Simulation summary

tetragonal Nb3Pd2 (I4/mmm) (+3% equibiaxial strain in (001), other strain components zero) was studied in r²SCAN, where its wavenumber of the lowest-lying optical phonon at the Brillouin zone centre (negative if imaginary) equals 69.47 cm⁻¹.

orthorhombic CaF6Sr2 (Immm) (at T = 600 K) was studied in r²SCAN, where its cutoff frequency for 50% of the phonon heat transport in 100 nm grains equals 79 cm⁻¹ and its cutoff frequency for 90% of the phonon heat transport in 100 nm grains equals 240 cm⁻¹.

Within r2SCAN+rVV10, monoclinic C15H13N3O4 (P2_1) is found to have an average QTAIM charge of C of 0.21 e, an average QTAIM charge of H of 0.12 e, an average QTAIM charge of O of -0.85 e and an average QTAIM charge of N of -0.42 e.

Within r2SCAN+rVV10 with HSE06 band edges, a S-on-Bi antisite defect (S_Bi) in tetragonal Bi2OS2 (P4/nmm) (Wyckoff 2c, x = 0.25, y = 0.25, z = 0.63, in the chemical potential limit that most favors the defect) is found to have a defect formation energy with E_F halfway between the VBM and CBM of 1.81 eV.

Within r2SCAN+SOC, tetragonal Br2CaClSbSr2 (P4/mmm) is found to have a cell volume per atom of 35 Å³ per atom.

tetragonal La2MgPd5 (I4mm) was studied in r²SCAN, where its lightness (L*) equals 73, its a* equals 2, its b* equals 2 and its CIELAB chroma C* equals 3.

tetragonal CaFeMg14O16 (P4/mmm) was studied in r2SCAN+U, where its avg. Bader vol. (Ca) equals 9.6 Å3, its avg. Bader vol. (Mg) equals 4.6 Å3, its avg. Bader vol. (Fe) equals 9.1 Å3 and its avg. Bader vol. (O) equals 14.2 Å3.

tetragonal MoRh (P4/mmm) was studied in PBEsol, where its density of states N(E) averaged over approximately E_F ± 0.4 eV equals 0.618 states/eV per atom.

Within r2SCAN+rVV10, the (100) facet of orthorhombic HfO8TiV2 (Cmmm) (t_film = 9.7 Å) is found to have a net spin moment of 0.2 μ_B/atom.

monoclinic Cl4RbSTa (C2) (ε_biax = +1% in the (010) plane) was studied in r²SCAN, where its cell volume per atom equals 29 Å³ per atom.

monoclinic H8Na2Pt (C2/m) was studied in r²SCAN, where its effective electron mass in the c direction equals 0.33 m_e, its electron m* (∥ b) equals 0.35 m_e and its effective electron mass along a* equals 13 m_e.

tetragonal BaMo2O8Sr (I-4m2) was studied in r²SCAN, where its Pugh ratio (K/G) equals 3.53, its compressional wave velocity equals 4.45 km/s, its transverse wave speed c_T equals 2.02 km/s, its Debye-averaged speed of sound equals 2.27 km/s, its Debye temp. equals 258 K and its minimum phonon thermal conductivity equals 0.69 W m-1 K-1.

scheelite-type SrMoO4 (I41/a) (+3% biaxial strain in the (100) plane) was studied in r²SCAN, where its wavenumber of the lowest-lying optical phonon at the Brillouin zone centre (negative if imaginary) equals 92.04 cm⁻¹, its average high-frequency dielectric constant equals 3.380 and its n_avg (long-wavelength limit, mean over directions) equals 1.838. Experimentally, unstrained SrMoO4 (scheelite, I41/a) has a refractive index of 1.94 (single crystal).

Within r2SCAN+rVV10, monoclinic Ba2LaSr3Te6 (C2/m) is found to have a size of the La NMR quadrupolar coupling C_Q of 4.28 MHz and a highest nuclear quadrupole resonance frequency of lanthanum of 0.908 MHz.

Holes in Rb2KInF6 (I4/m) was studied in r2SCAN + SOC (remark: The holes are so heavy that they may hop rather than move in bands, which the calculation assumes), where its absolute Seebeck coefficient S(T = 300 K) at doping level N = 1e+18 cm⁻³ equals 832 μV/K, its absolute Seebeck coefficient S(T = 300 K) at doping level N = 1e+19 cm⁻³ equals 634 μV/K, its absolute Seebeck coefficient S(T = 300 K) at doping level N = 1e+20 cm⁻³ equals 435 μV/K and its absolute Seebeck coefficient S(T = 300 K) at doping level N = 1e+21 cm⁻³ equals 236 μV/K.

Within r²SCAN, orthorhombic AlRu6Ti5 (Immm) is found to have a cell volume per atom of 14 Å³ per atom.

trigonal AgBr6NaPt (P312) was studied in r²SCAN, where its cell volume per atom equals 30 Å³ per atom.

orthorhombic Al5Sb3Te3 (Pmm2) was studied in r2SCAN+rVV10, where its total (electronic + ionic) dielectric constant ε_0 for screening of a point charge equals 10.4.

O on the N site (O_N) in orthorhombic Ca3N3V (Cmcm) (8g site at (0.19, 0.62, 0.25), under growth conditions most favorable to the defect) was studied in r2SCAN with HSE06 band edges (remark: further charges may be stable), where its E_f(q = 0, E_F = E_VBM) equals 0.88 eV.

F-43m BP(111)B on Fm-3m CaF2(111) was studied in r2SCAN+rVV10, where its work of separation W_sep equals 0.385 J m-2, its minimum atom–atom distance between film and substrate equals 1.49 angstrom and its interface dipole (ID) equals 2.04 eV.

orthorhombic O6Sr2TaTm (Imm2) (gap: G0W0, wavelength: 193, thickness: 500) was studied in r2SCAN with independent particles and G0W0's gap, where its polarization anisotropy of the absorption onset equals 0.06 eV, its linear absorption coefficient at a wavelength of 193 nm equals 8.54 per μm, its photovoltaic efficiency limit for an absorber thickness of 500 nm equals 0.0 %, its electronic contribution to the relative permittivity at the independent-particle level equals 3.62 and its Abbe no. equals 46.4.

Within r2SCAN+rVV10, C12H12CoN8 (P21/c) is found to have a hull distance of 241 meV per atom, a cohesion energy of 4.92 eV/atom and a ρ of 1.82 g/cc.

Within r²SCAN, GdHf7HO15 (P1) is found to have a calculated electronic band gap of 4.6 eV.

Within r²SCAN, tetragonal In3Mn4W (P4/mmm) (fixed Ti4WIn3 cell) is found to have a net spin moment of 1.7 μ_B/atom.